r²SCAN+rVV10 gives a (10-1)-oriented PbHgS surface [P2₁/m, #11] a surface IP of 4.25 eV. r²SCAN+rVV10 predicts that a (001)-oriented Ag₂HgSnS₄ surface [I-42m, #121] has a surface IP of 5.49 eV. HSE06 gives a (100)-oriented CuSnIrS₄ surface [Imma, #74] (terminated by half a layer of Sn over S, from the bulk band edges) a surface IP of 5.59 eV. r²SCAN+U predicts that the (001) surface of NaMnF4 [P21/c] (ending in F over F and NaMn, from the bulk band edges) has a surface IP of 7.19 eV. r2SCAN gives a (010)-oriented Na₃In₂(PO₄)₃ surface [C2/c, #15] (terminated by half a layer of Na₂O₄ over Na, from the bulk band edges) a surface IP of 7.15 eV. r²SCAN+rVV10 predicts that the (100) surface of AgInAl4Te8 [C2] (ending in Te (out of AlTe2) over AlTe (out of AlTe2) and Te, from the bulk band edges) has a surface IP of 5.51 eV. HSE06 gives a (010)-oriented Li₂SnTeO₆ surface [Pnn2, #34] (terminated by O over 2 O, from the bulk band edges) a surface IP of 8.96 eV. r²SCAN+rVV10 gives the (100) surface of C14H14Cl2N4Zn [P21] (ending in H (out of CH2) over H (out of NH), H, half a plane of C, C, N (out of NH), Cl, CH (out of CH2) and CH3, from the bulk band edges) a surface IP of 5.88 eV.